First-principles data

We ran r2SCAN on Cr2FeCo9N3 (P-3m1) and found that its cell volume (15 atoms) is 157.2 Å³.